First-principles data

Ca8Ni15SiO24(O2)8 in Pm was studied in r2SCAN+U, where its unit-cell volume (Z = 1) equals 821.8 Å³. NbTiS4 in P-1 was studied in rVV10, where its unit-cell volume equals 118.1 Å³ and its number of formula units Z equals 1.